Simulation summary

We ran DFT-PBEsol on Zn3HgSe2Te2 (Amm2) and found that its unit cell volume (16 atoms) is 426.9 Å³ and its volume per atom is 26.68 Å³.